First-principles data

Compound & Space group & Case & Theory & Remark & Result \\
\hline
ordered Ba$_{0.125}$Sr$_{0.625}$Ca$_{0.25}$ & Pbam, orthorhombic & - & r2SCAN & - & energy above hull 34 meV/atom; cohesive energy 1.87 eV/atom; density 2.51 g/cm³ \\
Al$_{2}$BaPt$_{2}$(100) surface & P4/nmm, tetragonal & t$_{film}$ = 8.9 Å & MS1 & - & computed band gap 0.00 eV \\
Cs$_{3}$O$_{8}$ScTa$_{2}$ & P$\bar{3}$m1, trigonal & - & r2SCAN & - & energy above hull 59 meV/atom; cohesive energy 6.06 eV/atom; density 5.67 g/cm³; formation energy with spin-orbit coupling -2.867 eV/atom \\
tetragonal zinc orthotitanate & - & - & HSE06 & - & net moment 0.00 μB per atom \\
B$_{2}$Ir$_{6}$Sn$_{5}$(11$\bar{2}$0) surface & P$\bar{6}$2m, hexagonal & terminated by half a plane of Sn, with 2 Sn beneath & r2SCAN & - & work function 4.65 eV \\
Ba2Ag3InSb4 & P-4m2 & - & r2SCAN+rVV10 & - & nearest neighbours (Ag–Sb) 2.74 Å; nearest neighbours (In–Sb) 2.93 Å; nearest neighbours (Ba–Sb) 3.69 Å \\
Al$_{2}$PSbSi$_{2}$ & Pc, monoclinic & superlattice with 2/2 periodicity & HSE06 & - & energy of formation -0.23 eV per atom \\
AgS$_{2}$Sc & Pnma, orthorhombic & - & r2SCANh & - & electronic permittivity 7.23; lowest optical vibration at Γ -13 cm⁻¹; highest vibration at Γ, with the longitudinal shift 377 cm⁻¹ \\
Sc3CuAl3Ge2 & P-62m & - & r2SCAN & - & volume 17.2 Å³ per atom \\
O$_{8}$Sr$_{6}$Zr & Fm$\bar{3}$m, cubic & Pm substituting for Sr, optimal growth conditions for forming the defect & r2SCAN with HSE06 band edges & further charges may be stable & formation energy with Fermi level in mid gap -1.41 eV \\
Br$_{2}$Cs$_{2}$I$_{2}$Pd & Pmm2, orthorhombic & - & r2SCAN+rVV10 shifted to the HSE06 gap & - & refractive index at 589 nm (along a) 1.71; refractive index at 589 nm (along b) 2.07; refractive index at 589 nm (along c) 2.05 \\
La$_{2}$Te$_{5}$Yb$_{2}$ & Pnma, orthorhombic & - & r2SCAN+rVV10 & the magnetic order is undecided & largest atomic moment 0.10 μB; magnetisation 0.00 T; size of the spin polarisation at Fermi level 63 % \\
Nb$_{6}$PtRu & Pm$\bar{3}$, cubic & - & r2SCAN & - & absorption of a small sphere in water (400 to 700 nm) 9.4 μm²/μm³; absorption of a small sphere in water (700 to 1350 nm) 2.7 μm²/μm³ \\
cotunnite hafnium oxide & Pnma, orthorhombic & H interstitial & HSE06 & - & transition level above valence band (+1/-1) 3.92 eV; transition level below conduction band (+1/-1) 1.06 eV \\
Li$_{3}$MnN$_{2}$ & Cmcm, orthorhombic & - & r2SCAN & - & states at the Fermi level 0.23 per eV per atom \\
InGaAs (In fraction 0.5)–In$_{0.1875}$Al$_{0.8125}$As$_{0.6875}$Sb$_{0.3125}$ heterointerface grown on InP(001) & - & - & HSE06 with spin–orbit coupling & - & electron barrier from the first layer into the second 0.915 eV; hole barrier from the first layer into the second 0.0549 eV; computed first layer's gap 0.652 eV; computed second layer's gap 1.62 eV \\